First-principles data

## P4/nmm LaOCl(001) on P63mc MoN(10-10)
r²SCAN+rVV10 results
remark: this method missed its lab check
static permittivity of the film along the normal: 10.5

## lanthanum disilicate (001)/iron(100) interface
r²SCAN+rVV10 results
remark: this method missed its lab check
static permittivity of the film along the normal: 10.7